With r2SCAN + spin-orbit coupling, we obtain for holes in triclinic CaAgP3O9 (P-1) (remark: The holes are so heavy that they may hop rather than move in bands, which the calculation assumes) a Seebeck coefficient at 900 K and a carrier concentration of 1e+18 cm⁻³ of 779 μV K⁻¹, a Seebeck coefficient at 900 K and a carrier concentration of 1e+19 cm⁻³ of 580 μV K⁻¹, a Seebeck coefficient at 900 K and a carrier concentration of 1e+20 cm⁻³ of 382 μV K⁻¹ and a Seebeck coefficient at 900 K and a carrier concentration of 1e+21 cm⁻³ of 179 μV K⁻¹. With r²SCAN, we obtain for Fe6CoIr5 (Immm) a magnetic moment of 2.2 Bohr magnetons per atom. With SevenNet-l3i5 (machine-learned potential), we obtain for tetragonal Rb2LiZrOF5 (I4mm) (remark: without LO-TO splitting) a highest-frequency Γ mode without LO–TO splitting of 736 cm⁻¹. With r²SCAN, we obtain for rhombohedral Li4CeSc3Se8 (R-3m) a magnetic moment of 0.1 Bohr magnetons per atom. With r2SCAN+D3(BJ), we obtain for Mg3InAlS6 (R3m) a lowest q = 0 optical phonon frequency ν_opt (minus sign if imaginary) of 33.78 cm⁻¹. With r²SCAN, we obtain for a neutral Ba monovacancy (V_Ba) in hexagonal Ba5Ga5Sn (P-6m2) (2i site at (2/3, 1/3, 0.21), Ba-rich limit) an unrelaxed E_form of 1.90 eV. With PBEsol+DMFT, we obtain for RbCuFeTe2 (I-4m2) (remark: not the ground state) a maximum dynamically screened moment of a d shell in the paramagnetic state of 3.777 μ_B and a maximum equal-time d-shell moment of 3.814 μ_B. With r2SCAN+rVV10, we obtain for tetragonal CaLaSb (I4/mmm) a volume per atom of 32 Å^3/atom. Calculations on triclinic CdCuGe2P3As (P1) with r²SCAN yield a D_calc of 4.809 g/cm³, an average distance from each atom to its closest neighbor of 2.337 Å, a unit-cell edge length a of 5.562 Å, a cell parameter along the b axis of 5.609 Å, a c-axis length of 6.670 Å and an average Cu-site bond length (4 nearest neighbors) of 2.303 Å. With r²SCAN, we obtain for tetragonal HfPd7Ga2 (I4/mmm) a 4p-projected electron count per Ga site in the occupied bands of 2.1 and a band center ε_4p − EF of occupied Ga states of -3.61 eV. With r²SCAN, we obtain for tetragonal VFeCo2 (P4/mmm) a colour parameter L* of 84, a CIE 1976 a* coordinate of -2, a CIELAB b* of 5 and a C* (CIELAB color) of 5. With HSE06 + spin-orbit coupling, we obtain for holes in Ba2AuN (R-3m) a (S²σ/τ)_max at T = 300 K of 39 ×10¹⁰ W/(m K² s), a (S²σ/τ)_max at T = 600 K of 72 ×10¹⁰ W/(m K² s) and a (S²σ/τ)_max at T = 900 K of 86 ×10¹⁰ W/(m K² s). Calculations on tetragonal BaIn11 (I41/amd) with r²SCAN yield an electric field gradient Vzz at Ba of 2.61 ×10²¹ V/m², an asymmetry parameter of the electric field gradient at Ba of 0.00, a Ba quadrupolar coupling constant CQ (absolute value) of 14.9 MHz and a max. NQR freq. (Ba) of 7.43 MHz. With r2SCAN with HSE06 band edges, we obtain for substitutional Mo on the As site (Mo_As) in monoclinic Zn3(AsO4)2 (P21/c) a no. of unpaired e⁻ (charge +1) of 0.00, a no. of unpaired e⁻ (charge 0) of 1 and a no. of unpaired e⁻ (charge -1) of 0.00. With r²SCAN, we obtain for hexagonal Sc3RhGa3Si2 (P-62m) an unscreened Drude plasma energy of 2.87 eV, an unscreened plasma energy (minimum over polarisation directions) of 2.82 eV, a lowest plasmon frequency of 15.50 eV, a solar absorptance αs (opaque) of 50 %, a luminous transmittance T_lum for a 10 nm thin film of 23 % and a hyperbolic bandwidth of 0.00 eV. Calculations on monoclinic Ba3Pd4P4 (C2/m) with r²SCAN yield a second-order elastic constant C46 of -0.9 GPa. With r²SCAN, we obtain for monoclinic Na2MnZr2S6 (C2/m) an electric field gradient Vzz at Na of -0.31 ×10²¹ V/m², an asymmetry parameter of the electric field gradient at Na of 0.01, a Na quadrupolar coupling constant CQ (absolute value) of 0.772 MHz, a max. NQR freq. (Na) of 0.386 MHz, an electric field gradient Vzz at Mn of -1.48 ×10²¹ V/m² and an asymmetry parameter of the electric field gradient at Mn of 0.68. With r²SCAN, we obtain for monoclinic BeV2O6 (C2/c) a distance to the convex hull of 6 meV atom⁻¹, a cohesive energy per atom of 5.94 eV atom⁻¹ and a D_calc of 2.54 g/cm³. With PET-OMat-S (machine-learned potential), we obtain for tetragonal Sc8FeRuCo2 (P422) (superlattice with 1/1 periodicity) a volume per atom of 19 Å^3/atom. With r²SCAN, we obtain for hexagonal Sc3Ti (P63/mmc) (remark: metallic, and in good metals electrons carry most of the heat) a Pugh ratio (K/G) of 1.95, a longitudinal wave speed cL of 5.62 km/s, a shear sound velocity of 3.10 km/s, a mean acoustic wave velocity of 3.45 km/s, a Debye characteristic temperature of 362 K and a minimum phonon thermal conductivity of 0.81 W/m·K. Calculations on merwinite (Ca3MgSi2O8) with r²SCAN yield a density-of-states mass of conduction electrons of 0.49 mₑ, an electron effective density of states (Nc) at 300 K of 8.5e+18 cm^-3, a spacing of the two lowest CBs of 0.55 eV, a hole eff. mass of 7.8 mₑ, a density of states effective mass of holes of 13 mₑ and an effective density of states in the valence band at 300 K of 1.2e+21 cm^-3. With r2SCAN+rVV10 with HSE06 band edges, we obtain for substitutional N on the S site (N_S) in hexagonal HfS2 (P63/mmc) (remark: further charges may be stable) a (-/0) acceptor level above the valence band of 0.11 eV and a (-/0) acceptor level below the conduction band of 1.77 eV. With r²SCAN, we obtain for wolframite-type ScNbO4 (P2/c) (calculated at 600 K) a phonon thermal conductivity (κph) of 4.4 W/m·K, an isotopically pure lattice thermal conductivity of 4.4 W/m·K, a polycrystalline lattice thermal conductivity (100 nm grain size) of 3.7 W/m·K, a phonon thermal diffusivity of 1.3 mm²/s, a volumetric specific heat at constant volume of 3.28 MJ/(m³ K) and a heat-capacity-weighted anharmonic linewidth-to-frequency ratio in percent of 4.3. Calculations on tetragonal CaTi2Ga4 (I4/mmm) with r²SCAN yield a magnetic moment of 0.0 Bohr magnetons per atom.